{"formula": "CdAs (cadmium arsenide)", "sg": "Pbca, #61", "case": "temperature: 900, bands: hse06, carriers: electrons, doping: 19", "xc": "r2SCAN's bands fitted to HSE06's (with spin-orbit coupling)", "electronic band gap used (HSE06 hybrid functional, spin-orbit effects included) [eV]": 0.64}
{"formula": "CuSbTe2 (copper antimony ditelluride)", "sg": "Pnma, #62", "case": "temperature: 600, bands: hse06, carriers: holes, doping: 19", "xc": "r2SCAN's bands fitted to HSE06's (with spin-orbit coupling)", "electronic band gap used (HSE06 hybrid functional, spin-orbit effects included) [eV]": 0.62}
{"formula": "ordered CuIn0.5Ga0.5Se0.5S1.5", "sg": "P1, #1", "xc": "r2SCAN's bands fitted to HSE06's (with spin-orbit coupling)", "electronic band gap used (HSE06 hybrid functional, spin-orbit effects included) [eV]": 1.50}
{"formula": "AsCuLuPZn", "sg": "P3m1, #156", "case": "temperature: 900, bands: hse06, carriers: electrons, doping: 19", "xc": "r2SCAN's bands fitted to HSE06's (with spin-orbit coupling)", "electronic band gap used (HSE06 hybrid functional, spin-orbit effects included) [eV]": 0.45}